r2SCAN run on LaMnGa (Amm2) finished: cell volume V = 704.1 Å³, number of formula units Z = 10, volume per atom = 23.47 Å³